Tl2Pu3TeO12 (P-1) by r2SCAN+U -> formation energy relative to the convex hull 191 meV per atom, density 7.04 g/cm³
KCeMgBr6 (P-31c) by r2SCAN+U -> formation energy relative to the convex hull 31 meV per atom, density 3.50 g/cm³
SrNF (C2/m) by r2SCAN -> formation energy relative to the convex hull 30 meV per atom, energy of cohesion 4.91 eV per atom, density 4.21 g/cm³
Rb2CuCoCl6 (C2/m) by r2SCAN+U -> formation energy relative to the convex hull 19 meV per atom, density 3.45 g/cm³
Ba2Cu2RuO6 (Cm) by r2SCAN+U -> formation energy relative to the convex hull 94 meV per atom, density 6.38 g/cm³
BiCdIrO6 (P-31c) by r2SCAN -> formation energy relative to the convex hull 36 meV per atom, energy of cohesion 4.03 eV per atom, density 8.53 g/cm³, formation enthalpy with spin-orbit coupling -0.926 eV per atom
AgPdInO4 (Imma) by r2SCAN -> formation energy relative to the convex hull 74 meV per atom, energy of cohesion 3.85 eV per atom, density 7.07 g/cm³
Cs4AgAuBr2 (I4/mmm) by r2SCAN+rVV10 -> formation energy relative to the convex hull 115 meV per atom, energy of cohesion 2.63 eV per atom, density 4.35 g/cm³, formation enthalpy with spin-orbit coupling -0.981 eV per atom